{"compound": "C₁₄H₁₁NO", "space_group": "No. 4", "method": "r²SCAN+rVV10", "conventional cell volume [Å³]": 527.0, "number of atoms in the cell": 54}